Q: What does r2SCAN+rVV10 give for Bi2Sr [#11]?
A: The real permittivity ε′ at 633 nm is -1.6 and the ε_2 at 633 nm is 22.

Task: estimate the HSE12 result for Ga2S2Se2Sr [#66].
Answer: electron band mass 0.42 m_e

Task: estimate the HSE06 result for O7SrV3 [#62].
Answer: computed smallest direct gap 3.87 eV

Task: estimate the r²SCAN result for Na6O5Pb [#107] (remark: signs depend on the cell's orientation).
Answer: piezoelectric strain coefficient d15 -0.4 pC/N, piezoelectric strain coefficient d31 1.0 pC/N and piezoelectric strain coefficient d33 -5.4 pC/N

Q: What does r2SCAN+rVV10 give for amorphous La67Mg23Hf10 oxide (remark: a learned potential made the glass; this method failed its lab check; its conductivities tend to be low)?
A: The thermal conductivity at 600 K from Allen-Feldman theory is 0.867 W/(m K).

Task: estimate the r²SCAN result for BCoPd [#43].
Answer: computed band-gap energy 0.00 eV

Q: What does mBJ give for InN2Sc [#8] (remark: doubtful)?
A: The m_h* (harmonic average over directions) is 2.056 m_e.

Q: What does r²SCAN give for RbLiO [Pnma]?
A: The electron band mass is 0.43 m_e.

Task: estimate the r2SCAN+U result for Cs2TlVF6 [R-3m].
Answer: splitting between the top valence band and the next same-spin band 0.00 eV and absolute energy difference between the majority- and minority-spin VBMs 1.95 eV

Q: What does r2SCAN+D3(BJ)-ATM give for anticotunnite Li2O (biaxial ε_∥ = +1.2%, (001) plane)?
A: The strain energy E_s is 1.315 meV atom⁻¹ and the avg. in-plane stress (+ = tension) is 2.312 GPa.

Q: What does r²SCAN give for In3S6Sc [#146] (temperature: 600 K)?
A: The ω at 50% κ_ph accumulation (100 nm grains) is 47 1/cm and the ω at 90% κ_ph accumulation (100 nm grains) is 121 1/cm.

Q: What does r²SCAN give for Al2Ir2Mn2TaZr [#115]?
A: The Zr 4d partial density of states at the Fermi level per eV per Zr atom is 0.37, the Ta 5d partial density of states at the Fermi level per eV per Ta atom is 0.60, the Mn 3d partial density of states at the Fermi level per eV per Mn atom is 1.04, the Ir 5d partial density of states at the Fermi level per eV per Ir atom is 0.30 and the Al 3p partial density of states at the Fermi level per eV per Al atom is 0.11.

Task: estimate the r²SCAN result for As2CaLaPd2 [#164] (+3.6% strain applied along the [11-20] axis).
Answer: lowest zone-centre optic mode frequency (negative when imaginary) 64.59 1/cm

Task: estimate the r²SCAN result for a (010)-oriented surface of Na2O3U [#12] (film 15.3 angstroms in thickness).
Answer: maximum local spin moment 1.673 μ_B

Task: estimate the TM result for AgBTi [#63] (+2.4% (100) biaxial strain, out-of-plane dimension fixed).
Answer: computed band-gap energy 0.00 eV

Task: estimate the r²SCAN result for pyrite-type FeSe2.
Answer: highest phonon frequency ω_max 339 1/cm, highest longitudinal-optic mode frequency at the Brillouin zone centre 339 1/cm, mean vibrational frequency 219 1/cm, Debye temperature from the mean phonon frequency 420 K, maximum phonon gap width Δω_max 0 1/cm and ZPVE 40.7 meV atom⁻¹
Experiment gives FeSe2 (Pnnm) a Debye temperature of 366 K (calorimetric, near 0 K, from T^3 law).

Q: What does HSE06 give for CsCu2F3 [#71]?
A: The atomic volume is 17.8 Å^3/atom.

Task: estimate the r²SCAN result for GaHgN2Ti4 [#187].
Answer: shortest Ti–N bond length 2.07 Å, shortest Ti–Ga bond length 2.77 Å and shortest Ti–Hg bond length 2.94 Å

Q: What does r²SCAN give for Co4GaP3Pa2 [#115]?
A: The computed E_gap with SO coupling is 0.00 eV.

Task: estimate the r2SCAN+U+rVV10 result for K2Mo2O5(C2O4)2·2H2O [#14].
Answer: linear pressure coefficient of E_g 16.7 meV/GPa, computed V(dE_g/dV) -0.39 eV, computed logarithmic volume derivative of the minimum direct bandgap -0.46 eV and bulk modulus (K) 23.7 GPa

Q: What does r²SCAN give for CuAl3As2Se2 [P-4m2]?
A: The magnetic moment is 0.00 Bohr magnetons per atom.

Q: What does r2SCAN+rVV10 give for GaS/In2Se3-oct bilayer?
A: The interlayer binding energy is 12.46 meV/Å^2, the interlayer distance is 3.466 Å and the interface dipole energy is -0.123 eV.

Q: What does r²SCAN give for AgRu2W [#40] (using the WRu2Ir cell parameters)?
A: The average nearest-neighbour interatomic distance is 2.655 Å and the average distance from the Ag site to its 12 nearest neighbors is 2.724 Å.

Task: estimate the PBEsol+DMFT result for K2NiCl4 [P4/mmm].
Answer: maximum PM-phase persistent d-shell moment 1.833 μ_B and largest instantaneous d-electron local moment 1.877 μ_B

Task: estimate the r²SCAN result for LaPtSn3 [#11].
Answer: plasma frequency 3.69 eV, root-mean-square Fermi velocity 6.26 ×10⁵ m/s, figure of merit ρ_0λ 24.6 ×10⁻¹⁶ Ω m², minimum plasma frequency 2.50 eV, plasma frequency along the direction where it is highest 4.44 eV and resistivity–mean free path product along the best axis 17.3 ×10⁻¹⁶ Ω m²

Task: estimate the MGGAC result for C5H8N4O4 [#9] (under 2 GPa).
Answer: m_h* (harmonic average over directions) 3.042 m_e

Task: estimate the r²SCAN result for Ti3P-type SiTa3 (temperature: 300 K) (remark: metallic, and in good metals electrons carry most of the heat; the lattice part leaves out scattering by electrons, so may be too high).
Answer: electronic thermal conductivity at 300 K from the Wiedemann–Franz law (PBEsol) 5.5 W/(m K), κ_ph ∥ a 11 W/(m K), lattice thermal conductivity along the b axis 11 W/(m K) and c-axis phonon thermal conductivity k_ph 13 W/(m K)

Task: estimate the EAM (force field) result for Au3Mo [#166].
Answer: lowest zone-centre optic mode frequency (negative when imaginary) 35.10 1/cm

Task: estimate the r²SCAN result for L21 InNi2Ti.
Answer: number of electrons in occupied 3d states per Ni atom 8.9, occupied Ni 3d band centre relative to E_F -2.09 eV, number of electrons in occupied 3d states per Ti atom 2.9, occupied Ti 3d band centre relative to E_F -2.26 eV, number of electrons in occupied 5s states per In atom 1.2 and occupied In 5s band centre relative to E_F -6.97 eV

Q: What does r2SCAN+U give for gamma-CoV2O6 [P-1] (at 600 K)?
A: The heat-carrier mean free path (median) is 11 nm, the thermal-conductivity-weighted median phonon group velocity is 3.4 km s⁻¹ and the median τ of heat-carrying phonons is 2.9 ps.

Q: What does r²SCAN give for Fe4Ga3Ti2 [#164]?
A: The principal EFG component V_zz at the Ti site is 1.74 ×10²¹ V/m², the EFG asymmetry (Ti) is 0.78, the magnitude of the Ti quadrupole coupling constant is 10.4 MHz and the highest Ti NQR frequency is 2.08 MHz.

Q: What does r²SCAN give for BaCaLa2In4 [R-3m]?
A: The single-crystal elastic constant C11 is 77.6 GPa, the single-crystal elastic constant C12 is 25.3 GPa, the single-crystal elastic constant C13 is 21.0 GPa, the single-crystal elastic constant C33 is 61.9 GPa, the single-crystal elastic constant C44 is 16.7 GPa and the single-crystal elastic constant C14 is -12.6 GPa.